Calculated properties

Formula; Symmetry; Case; Method; Result; observed
Ba2VO(PO4)2; C2/c; -; r²SCAN+U; "isochoric heat capacity (50 K) 59 J/(mol K); isochoric heat capacity (100 K) 120 J/(mol K); isochoric heat capacity (200 K) 195 J/(mol K); isochoric heat capacity (298 K) 241 J/(mol K); isochoric heat capacity (600 K) 307 J/(mol K); isochoric heat capacity (1000 K) 332 J/(mol K)"; -
BaZn2; C2/c; -; DFT-r2SCAN; "vibrational entropy (50 K) 29.1 J/(mol K); vibrational entropy (100 K) 67.8 J/(mol K); vibrational entropy (200 K) 115.8 J/(mol K); vibrational entropy (298 K) 144.9 J/(mol K); vibrational entropy (600 K) 196.8 J/(mol K); vibrational entropy (1000 K) 234.9 J/(mol K)"; -
Cr2Mn; Cmcm; -1.6% biaxial strain in the (010) plane; PBEsol+DMFT; electronic heat capacity coefficient γ 12.513 mJ/(mol K²); -
ScNbW4; F-43m; -; PBEsol+DMFT; electronic heat capacity coefficient γ 5.106 mJ/(mol K²); -
CaY2Ag; P4mm; -; DFT-r2SCAN; "energy above hull 56 meV/atom; cohesive energy 3.41 eV/atom; states at Fermi level 0.51 per eV per atom; unenhanced Sommerfeld coefficient 4.76 mJ/(mol K²); density 4.46 g/cm³"; -
Sc6Ge2BiTe3; C2/m; -; DFT-r2SCAN; "energy above hull 15 meV/atom; cohesive energy 4.58 eV/atom; states at Fermi level 0.25 per eV per atom; unenhanced Sommerfeld coefficient 7.1 mJ/(mol K²); density 5.71 g/cm³; formation energy with spin-orbit coupling -1.152 eV/atom"; -
ZrPd2; I4/mmm; -; r²SCAN, quasi-harmonic to first order, at constant pressure, with the electrons' part, if any; heat capacity at constant pressure at 300 K by r2SCAN 75.0 J/(mol K); -
alpha-SnS; -; at 3 GPa; DFT-PBEsol; "lowest optical phonon at the zone centre (negative if imaginary) 36.31 cm⁻¹; mean linear thermal expansion coefficient at 300 K 10.69 10⁻⁶/K; mean Grüneisen parameter at 300 K 0.986; heat capacity at constant pressure at 300 K 47.78 J/(mol K); entropy at 298.15 K 75.08 J/(mol K)"; "SnS (B29, Pnma) at ambient pressure: heat capacity = 49.3 J/(mol K) (298.15 K), standard entropy = 77 J/(mol K) (298.15 K); SnS (α, Pnma) at ambient pressure: linear thermal expansion coefficient = 14.1 10⁻⁶/K (300 K, average over axes)"